| formula | symmetry | method | remark | result |
|---|---|---|---|---|
| triclinic CdO2SSeZn3 | P1, No. 1 | r²SCAN | - | cell volume V 135.4 Å³; number of formula units Z 1; volume per atom 16.93 Å³ |
| TaNbV2O10 | P4 | SevenNet-l3i5 (machine-learned potential) | - | volume of the unit cell (14 atoms) 195.4 Å³ |
| δ-NbNi3 | - | r²SCAN | - | cell volume (Z = 2) 96.64 Å³ |
| AgMnAlTe3 | P1 | r²SCAN | - | cell volume 186.1 Å³; number of formula units Z 1; volume per atom 31.01 Å³ |
| Ga4B3As7 | R3 | GGA-PBEsol | - | cell volume (hexagonal axes) 768.9 Å³; number of atoms in the cell 42 |
| tetragonal AuMg6Zn | I4/mmm, No. 139 | PET-OMat-S (machine-learned potential) | - | unit cell volume 326.0 Å³; number of formula units Z 2 |
| orthorhombic CoGaNiZr | Imm2, No. 44 | r²SCAN | doubtful | unit cell volume (8 atoms) 112.6 Å³ |
| orthorhombic Br2Hg | Cmc21, No. 36 | LDA | doubtful: it relaxed to a cell whose proportions differ from the given one's by over 8% | unit cell volume 331.8 Å³; number of atoms in the cell 12; volume per atom 27.65 Å³ |
| WMoTe4 | Cm | r²SCAN+rVV10 | - | cell volume V 310.4 Å³; number of atoms in the cell 12; volume per atom 25.87 Å³ |
| orthorhombic FeMgO4Sn | Imma, No. 74 | r²SCAN+U | - | unit cell volume 332.1 Å³; number of atoms in the cell 28 |
| YW4B | Pmmn | r²SCAN | - | conventional cell volume 394.6 Å³; number of atoms in the cell 24; volume per atom 16.44 Å³ |
| Y2Rh3Cu | R-3m | GGA-PBEsol | - | unit cell volume (hexagonal axes, Z = 3) 302.7 Å³; volume per atom 16.82 Å³ |
| tetragonal MoO4Sb | I41md, No. 109 | HSE | - | conventional cell volume 283.2 Å³; number of atoms in the cell 24 |
| orthorhombic Ge3Nb3Os2Ru | Ima2, No. 46 | r²SCAN | - | volume of the unit cell (Z = 4) 558.0 Å³ |
| Hf6N7 | P-3m1 | r²SCAN | - | conventional cell volume 150.5 Å³; number of formula units Z 1 |
| tetragonal MgNi2Sr2 | P4/mbm, No. 127 | r²SCAN | - | conventional cell volume 246.1 Å³; number of formula units Z 2; volume per atom 24.61 Å³ |
| hexagonal AgO2Y | P63/mmc, No. 194 | r²SCAN | - | cell volume (Z = 2) 131.9 Å³; volume per atom 16.48 Å³ |
| CrB-type BNi | - | r²SCAN | - | unit cell volume (8 atoms) 63.20 Å³ |
| tetragonal As3Ca2Pd2Pt2 | I-4m2, No. 119 | r²SCAN | - | unit-cell volume (Z = 2) 355.0 Å³ |
| monoclinic Cs2GeSeTe | P21/m, No. 11 | GGA-PBEsol | - | cell volume V (10 atoms) 418.5 Å³ |
| orthorhombic Al2Ni | Cmcm, No. 63 | HSE | - | unit cell volume (Z = 4) 158.1 Å³ |
| monoclinic CoNi2Pt6Zn3 | C2/m, No. 12 | r²SCAN | - | volume of the conventional unit cell (Z = 2) 328.5 Å³; volume per atom 13.69 Å³ |
| hexagonal BiCaCu | P63mc, No. 186 | r²SCAN | doubtful: it relaxed to a cell whose proportions differ from the given one's by over 8% | unit cell volume (6 atoms) 148.8 Å³ |
| tetragonal BiO4V | P-4m2, No. 115 | SevenNet-0 (machine-learned potential) | doubtful: it relaxed to a cell whose proportions differ from the given one's by over 8% | cell volume 74.32 Å³; number of formula units Z 1 |